DFT results

| compound | space group | functional | result |
|---|---|---|---|
| PuI2Cl6 | C2/c | r2SCAN+rVV10 | plutonium site moment 3.87 μB |
| Al2PuCmO6 | Cm | DFT-r2SCAN | plutonium site moment -4.46 μB; μCm 6.45 μB |
| AuCuHf | I4mm | DFT-r2SCAN | hafnium site moment 0.14 μB |
| EuKFr2F6 | Fm-3m | DFT-r2SCAN | europium site moment 5.87 μB |